Calculated properties

[r2SCAN+rVV10] hexagonal ordered Cs₀.₅Rb₀.₅GdS₂ (space group P6̄m2): volume = 28.4 Å³ per atom
[PET-OMAD-S (machine-learned potential)] orthorhombic ordered W₀.₇₅Mo₀.₂₅Ta₂ (space group Immm), P = 4 GPa: volume = 16.5 Å³ per atom
[r2SCAN+SOC] trigonal PbSn₂Si (space group P3m1), P = 1.5 GPa: volume = 31.4 Å³ per atom
[B3LYP] chromium germanium carbide MAX phase: volume = 12.8 Å³ per atom